Formula; Space group; Method; Temperature coefficient of resistivity at 300 K [% per K]; Electrical resistivity at 77 K [μΩ cm]; Resistivity of a 8 nm nanowire along the most favorable of the three axes at 300 K [μΩ cm]; Current-weighted average electron MFP ⟨ℓ⟩ at 300 K [nm]; Drude momentum relaxation time at 300 K [fs]; Wiedemann–Franz electronic thermal conductivity at 300 K [W m-1 K-1]
LaPdSb2; P4/nmm; r²SCAN; 0.34; 22; 89; 2.6; 3.6; 7.6